DFT results

tetragonal perovskite PbVO₃, at T = 300 K
functional: r2SCAN+U
wavenumber below which modes carry 50% of the heat in a polycrystal with 100 nm grains: 62 cm^-1
wavenumber below which modes carry 90% of the heat in a polycrystal with 100 nm grains: 331 cm^-1

Tl₃Pd/a-Al₂O₃
functional: r2SCAN meta-GGA
remark: a learned potential made the glass; this method failed a lab check: effective work function on HfO₂
effective workfunction Φ_eff: 3.821 eV

Zn₁₁In (I4₁/amd, #141)
functional: r2SCAN meta-GGA
width of the photon-energy range with hyperbolic dispersion: 0.00 eV
average interband ε₂ between 800 and 2500 nm: 97

Sr₂HgSbAs (Cmc2₁, #36)
functional: r2SCAN+rVV10 shifted to the HSE06 gap
a-axis refractive index at 589 nm: 4.28
index of refraction along b at a wavelength of 589 nm: 3.58
real part of the refractive index for E ∥ c at 589 nm: 3.92

NiAlIO₆ (P4₂nm, #102)
functional: r2SCAN meta-GGA
electron DOS effective mass: 0.44 m0
N_C (300 K): 7.2e+18 cm⁻³
separation between the lowest conduction band and the next one of the same spin: 0.97 eV
effective mass of holes: 21 m0
hole density-of-states effective mass: 16 m0
N_V (300 K): 1.6e+21 cm⁻³

protactinium diphosphide (P4/nmm, #129)
functional: r2SCAN meta-GGA
real permittivity ε′ at 633 nm: 13
imaginary part of the relative permittivity at 633 nm: 22

MgSn(BO3)2 (R-3), at 300 K
functional: r2SCAN meta-GGA
wavenumber below which modes carry 50% of the heat in a polycrystal with 100 nm grains: 122 cm^-1
wavenumber below which modes carry 90% of the heat in a polycrystal with 100 nm grains: 297 cm^-1

BaZn₂GaAl (I4mm, #107)
functional: r2SCAN meta-GGA
λ_dip (reflectance): 720 nm
R at the reflectance dip: 46 %

ZrTiSbAs (P-6m2, #187)
functional: r2SCAN meta-GGA
real permittivity ε′ at 633 nm: 5.0
imaginary part of the relative permittivity at 633 nm: 19

V₃Sb(111) (Pm-3n)/hafnium disulfide (0001) (P-3m1) interface
functional: r2SCAN+rVV10 with HSE06 band edges
remark: this method failed a lab check: a barrier's change between two metals on one substrate
n-type Schottky barrier: 0.296 eV
p-type Schottky barrier: 1.55 eV

La₂NI₃ (C2/m, #12)
functional: HSE06 hybrid DFT
theoretical band gap: 2.34 eV

elpasolite Cs2NaScBr6 (Fm-3m)
functional: HSE06 hybrid DFT
theoretical band gap: 4.54 eV

Nb2FePdSn2 (I-42d)
functional: r2SCAN meta-GGA
tin electric field gradient (V_zz): 1.62 ×10²¹ V/m²
(V_xx − V_yy)/V_zz at the Sn site: 0.95

MoO3 (Pc)
functional: r2SCAN+rVV10
effective mass of electrons: 1.90 m0

Rb₂CuTaTe₄ (Fddd, #70)
functional: r2SCAN+rVV10
tellurium electric field gradient (V_zz): 13.1 ×10²¹ V/m²
(V_xx − V_yy)/V_zz at the Te site: 0.34

double perovskite barium manganese tungstate, at T = 300 K
functional: r2SCAN+U
median mean free path of heat-carrying phonons: 12 nm
median v_g of heat-carrying phonons: 2.5 km s⁻¹
median lifetime of the phonons responsible for heat conduction: 5.9 ps

Mg4Ag3Ga2 (C2/m)
functional: r2SCAN meta-GGA
gallium electric field gradient (V_zz): 0.74 ×10²¹ V/m²
(V_xx − V_yy)/V_zz at the Ga site: 0.44
Ga NQCC (absolute value): 3.04 MHz
highest zero-field quadrupole resonance frequency of the Ga nuclei: 1.57 MHz

NaNdS₂ (R-3m, #166), free carriers (electrons)
functional: HSE06 hybrid DFT
thermopower at 600 K for a doping level of 1e+18 cm⁻³: -617 μV K⁻¹
thermopower at 600 K for a doping level of 1e+19 cm⁻³: -419 μV K⁻¹
thermopower at 600 K for a doping level of 1e+20 cm⁻³: -227 μV K⁻¹
thermopower at 600 K for a doping level of 1e+21 cm⁻³: -79 μV K⁻¹

LaCe₂YO₆ (P3m1, #156)
functional: r2SCAN meta-GGA
remark: the magnetic order is undecided
maximum atomic magnetic moment μ_max: 0.90 μB
J_s: 0.00 T

Ti2SiO (R3m)
functional: HSE06 hybrid DFT
mean atomic volume: 12.1 Å³ per atom

Sr₂Pd₅Sn₄ (Fmmm, #69)
functional: r2SCAN meta-GGA
free-carrier plasma energy without interband screening: 3.44 eV
lowest bare plasma energy over all polarisations: 2.97 eV
energy of the lowest-lying plasmon: 11.63 eV
LSPR quality factor −ε′/ε″ (λ = 633 nm): 0.24
solar absorptance α_s (opaque): 44 %
luminous transmittance of a 10 nm thick film: 40 %

gray As (R-3m)
functional: r2SCAN+rVV10
4s orbital population per As atom (occupied states): 1.8
barycentre of the filled part of the As 4s band referenced to the Fermi energy: -11.32 eV
4p orbital population per As atom (occupied states): 3.2
barycentre of the filled part of the As 4p band referenced to the Fermi energy: -4.34 eV

Dy₅Ni₂Sb (I4/mcm, #140)
functional: r2SCAN meta-GGA
interband part of Im ε(ω) at a photon energy of 0.5 eV: 67
interband part of Im ε(ω) at a photon energy of 0.75 eV: 49
interband part of Im ε(ω) at a photon energy of 1 eV: 35
interband part of Im ε(ω) at a photon energy of 1.25 eV: 27
interband part of Im ε(ω) at a photon energy of 1.5 eV: 23
interband part of Im ε(ω) at a photon energy of 2 eV: 16

Fe₂Ni₈Ge (C2/m, #12)
functional: r2SCAN meta-GGA
PDOS(E_F) of iron 3d orbitals per eV per atom of Fe: 0.59
PDOS(E_F) of nickel 3d orbitals per eV per atom of Ni: 0.66
PDOS(E_F) of germanium 4s orbitals per eV per atom of Ge: 0.067
PDOS(E_F) of germanium 4p orbitals per eV per atom of Ge: 0.28

BaSrCa₅Bi₂SiO₆ (Cmcm, #63)
functional: r2SCAN meta-GGA
bulk modulus K: 54 GPa

CaPtGaSn (C2/m, #12)
functional: r2SCAN meta-GGA
density of states at the Fermi level: 0.29 per eV per atom

Ba₃Mg₂Cu₂Sb₄ (P-3m1, #164)
functional: HSE06 hybrid DFT
theoretical band gap: 0.72 eV

Cs₂RbPb₂Cl₇ (I4/mmm, #139)
functional: r2SCAN+rVV10
cesium electric field gradient (V_zz): -4.43 ×10²¹ V/m²
(V_xx − V_yy)/V_zz at the Cs site: 0.00
Cs NQCC (absolute value): 0.367 MHz
highest zero-field quadrupole resonance frequency of the Cs nuclei: 0.079 MHz
rubidium electric field gradient (V_zz): 0.69 ×10²¹ V/m²
(V_xx − V_yy)/V_zz at the Rb site: 0.00

NaSc5Te8 (C2/m)
functional: r2SCAN+rVV10
nearest-neighbour Sc–Te distance: 2.83 Å
nearest-neighbour Na–Te distance: 3.64 Å

Na₄SnCl₆ (Cmcm, #63), 119Sn nuclear gamma resonance (NGR) spectrum
functional: r2SCAN meta-GGA
chemical isomer shift of tin relative to SnO₂ or CaSnO₃: 4.39 mm/s
Mössbauer quadrupole splitting of tin: -0.60 mm/s
tin electric field gradient (V_zz): 6.81 ×10²¹ V/m²
(V_xx − V_yy)/V_zz at the Sn site: 0.59

Sr2YRhO6 (P21/c)
functional: r2SCAN meta-GGA
4d orbital population per Y atom (occupied states): 1.3
barycentre of the filled part of the Y 4d band referenced to the Fermi energy: -3.25 eV
4d orbital population per Rh atom (occupied states): 6.6
barycentre of the filled part of the Rh 4d band referenced to the Fermi energy: -4.40 eV
2p orbital population per O atom (occupied states): 5.0
barycentre of the filled part of the O 2p band referenced to the Fermi energy: -2.78 eV

Fe₃Ni₄Ga (I4/mmm, #139)
functional: r2SCAN meta-GGA
mean atomic volume: 11.4 Å³ per atom